Calculated properties

| Crystal | Symmetry | System | Functional | Result |
|---|---|---|---|---|
| Lu2O2S | P-3m1 | temperature: 300, mass of: S, mass: 79.0 | Boltzmann equation in r²SCAN, with S's mass set to 79 | directionally averaged κ$_L$ at 300 K from the r2SCAN phonon BTE with one element's mass altered 15.63 W/(m·K); largest eigenvalue of κ$_{lat}$ (r2SCAN, phonon BTE, T = 300 K, one element's mass altered) 18.06 W/(m·K); minimum over directions of the lattice thermal conductivity κ$_l$ at 300 K from r2SCAN Boltzmann transport with mass substitution on one element 10.76 W/(m·K); ratio of κ$_{ph}$ along the most conductive direction to that along the least conductive at 300 K with one element assigned a different mass (Boltzmann transport, r²SCAN meta-GGA) 1.68; direction-averaged κ$_L$ at 300 K without isotope scattering (r2SCAN phonon BTE, modified atomic mass for one element) 15.80 W/(m·K); mean fractional linewidth ⟨Γ/ω⟩ at T = 300 K from the phonon BTE (r2SCAN, one element assigned a different mass) 1.0 % |
| rhombohedral ClDyO | R-3m, rhombohedral | temperature: 300, mass of: Cl, mass: 4.0 | Boltzmann equation in r²SCAN+rVV10, with Cl's mass set to 4 | directionally averaged κ$_L$ at 300 K from the r2SCAN phonon BTE with one element's mass altered 21.02 W/(m·K); direction-averaged κ$_L$ at 300 K without isotope scattering (r2SCAN phonon BTE, modified atomic mass for one element) 21.19 W/(m·K); mean fractional linewidth ⟨Γ/ω⟩ at T = 300 K from the phonon BTE (r2SCAN, one element assigned a different mass) 1.1 %; relative coherence contribution to the lattice thermal conductivity at 300 K (BTE, r2SCAN, one element's mass changed) 1 %; four-phonon contribution to the total scattering rate of heat-carrying phonons at 300 K with one element's mass modified (BTE, r2SCAN) 3 %; mean free path Λ$_{50}$ at which the normalized cumulative κ$_{lat}$ reaches 0.5 (r²SCAN BTE, one element's mass modified, T = 300 K) 115.9 nm |
| cubic AsB | F-43m, cubic | temperature: 300, mass of: B, mass: 69.7 | Boltzmann equation in r²SCAN, with B's mass set to 69.7 | directionally averaged κ$_L$ at 300 K from the r2SCAN phonon BTE with one element's mass altered 110.47 W/(m·K); largest eigenvalue of κ$_{lat}$ (r2SCAN, phonon BTE, T = 300 K, one element's mass altered) 110.47 W/(m·K); minimum over directions of the lattice thermal conductivity κ$_l$ at 300 K from r2SCAN Boltzmann transport with mass substitution on one element 110.47 W/(m·K); ratio of κ$_{ph}$ along the most conductive direction to that along the least conductive at 300 K with one element assigned a different mass (Boltzmann transport, r²SCAN meta-GGA) 1.00; direction-averaged κ$_L$ at 300 K without isotope scattering (r2SCAN phonon BTE, modified atomic mass for one element) 154.94 W/(m·K); mean fractional linewidth ⟨Γ/ω⟩ at T = 300 K from the phonon BTE (r2SCAN, one element assigned a different mass) 0.1 % |
| orthorhombic BiBrO$_2$Sr | Cmcm, orthorhombic | temperature: 300, mass of: Br, mass: 35.5 | Boltzmann equation in r²SCAN, with Br's mass set to 35.5 | directionally averaged κ$_L$ at 300 K from the r2SCAN phonon BTE with one element's mass altered 4.01 W/(m·K); largest eigenvalue of κ$_{lat}$ (r2SCAN, phonon BTE, T = 300 K, one element's mass altered) 6.59 W/(m·K); minimum over directions of the lattice thermal conductivity κ$_l$ at 300 K from r2SCAN Boltzmann transport with mass substitution on one element 1.14 W/(m·K); ratio of κ$_{ph}$ along the most conductive direction to that along the least conductive at 300 K with one element assigned a different mass (Boltzmann transport, r²SCAN meta-GGA) 5.78; direction-averaged κ$_L$ at 300 K without isotope scattering (r2SCAN phonon BTE, modified atomic mass for one element) 4.01 W/(m·K); mean fractional linewidth ⟨Γ/ω⟩ at T = 300 K from the phonon BTE (r2SCAN, one element assigned a different mass) 2.3 % |